DFT results

At the r2SCAN level, Ba₄La₂Ti₃Nb₂O₁₈ in #166 shows a bandgap pressure coefficient α_P of 15.4 meV/GPa, a computed change in band gap per unit volumetric strain of -2.22 eV, a computed direct-gap volume deformation potential a_V of -2.22 eV and a bulk modulus of 144 GPa.
According to r2SCAN+rVV10, B2TeO5 in C2/c has a bandgap pressure coefficient α_P of -151 meV/GPa, a computed change in band gap per unit volumetric strain of 2.61 eV, a computed direct-gap volume deformation potential a_V of 2.95 eV and a bulk modulus of 17.4 GPa.
At the r2SCAN+rVV10 level, (NH₄)₂MgF₄ in #14 shows a bandgap pressure coefficient α_P of 121 meV/GPa, a computed change in band gap per unit volumetric strain of -6.11 eV, a computed direct-gap volume deformation potential a_V of -6.11 eV and a bulk modulus of 50.6 GPa.
At the r2SCAN+rVV10 level, C20H10CoN12 in P-1 shows a bandgap pressure coefficient α_P of -36.5 meV/GPa, a computed change in band gap per unit volumetric strain of 0.49 eV, a computed direct-gap volume deformation potential a_V of 0.41 eV, a log-log slope of magnetic moment versus volume of -0.03 and a bulk modulus of 13.4 GPa.